Simulation summary

formula	space group	functional	result	experiment
WCu5	P-62m	r2SCAN	crystallographic density D_x 11.29 g/cm^3; mean NN distance 2.572 Å; lattice parameter a 4.467 Å; lattice parameter c 4.267 Å; average Cu-site bond length (12 nearest neighbors) 2.589 Å	-
monoclinic selenium trioxide (SeO3)	P21/c	r²SCAN+D3(BJ)	crystallographic density D_x 3.667 g/cm^3; mean NN distance 1.636 Å; lattice parameter a 6.228 Å; b 4.330 Å; lattice parameter c 9.103 Å; ∠(a, c) of the conventional cell 110.5 deg	SeO3 (P-421c): density = 3.44 g/cm³
SrVF6	R-3m	PBEsol	crystallographic density D_x 4.166 g/cm^3; mean NN distance 1.943 Å; lattice parameter a 7.126 Å; lattice parameter c 6.868 Å; average V-site bond length (6 nearest neighbors) 1.843 Å	-
monoclinic CoNiYO4	P21/m	r²SCAN+U	crystallographic density D_x 5.94 g/cm^3; decomposition energy (negative if stable) 38 meV per atom	-